[SevenNet-l3i5 (machine-learned potential)] In5NP2As2 (Cm): shear modulus (Hill average) = 27.54 GPa, Young's modulus (Hill average) = 70.80 GPa, Poisson's ratio (Hill average) = 0.286, Vickers hardness (empirical estimate) = 4.158 GPa, longitudinal speed of sound in a polycrystal = 4.145 km/s, transverse speed of sound in a polycrystal = 2.271 km/s
[r²SCAN+U] FrBa2Ni2F9 (R3m, No. 160): mean electron mass = 12.00 electron masses
[r²SCAN with HSE06's shift] Se51As22Ge21S6 glass (remark: a learned potential made the glass): refractive index at 1550 nm = 2.703
[DFT (r2SCAN)] Cu2Sb-type MnAlGe (P4/nmm), (001) surface, ending in Al over Ge: tensile surface stress averaged over directions = 0.5 N/m
[r²SCAN and r²SCAN+rVV10] Cd7ZnTe8 (F-43m) (remark: signs depend on the cell's orientation): electrons' part of the Pockels coefficient (r41) = 4.69 pm/V
[DFT (r2SCAN)] BaZn6Ga12 (R-3m, No. 166): unscreened plasma energy of free electrons = 5.29 eV, least unscreened plasma energy over polarisations = 5.05 eV, lowest plasmon = 12.58 eV, plasmonic quality −ε1/ε2 at 633 nm = 1.4, sunlight absorbed by an opaque piece = 17 %, daylight through a 10 nm film = 13 %
[hybrid DFT (HSE06)] CdBeS2 (I-42d, No. 122), V_Cd center: transition level above valence band (+2/0) = 0.73 eV, transition level below conduction band (+2/0) = 2.80 eV, transition level above valence band (0/-2) = 1.26 eV, transition level below conduction band (0/-2) = 2.26 eV
[DFT (PBEsol)] InGa2Al2As5 (Imm2, No. 44): longitudinal speed of sound in a polycrystal = 4.960 km/s, transverse speed of sound in a polycrystal = 2.807 km/s, elastic Debye temperature = 323.2 K